Q: What does r²SCAN give for the a-HfSiO4–crystalline HfMoC2 interface, with 4.5 O/nm² at the interface (remark: a learned potential made the glass)?
A: The separated-electrode WF is 4.859 eV.

Q: What does r²SCAN give for Li2PmErSe4 (space group P2/m)?
A: The closest Li–Se contact distance is 2.82 Å, the closest Er–Se contact distance is 2.84 Å and the closest Pm–Se contact distance is 2.91 Å.

Task: estimate the PBEsol result for In2SnS (space group I-42d) (+4.5% equibiaxial strain in (001)).
Answer: volume per atom 31.4 Å³/atom

Task: estimate the r²SCAN result for Sc6GaP2Se3 (space group C2/m).
Answer: ⟨V_Bader⟩(Sc) 11.2 Å³, ⟨V_Bader⟩(Ga) 29.2 Å³, ⟨V_Bader⟩(P) 27.9 Å³ and ⟨V_Bader⟩(Se) 29.2 Å³